DFT results

- trigonal BaTi₈S₁₆ (P-3m1): r²SCAN+rVV10 wavelength (dip in reflectance) 400 nm, reflectance (dip in reflectance) 21 %
- tetragonal Hf₂Ir₂Sn (P4/mbm): r2SCAN wavelength (dip in reflectance) 420 nm, reflectance (dip in reflectance) 47 %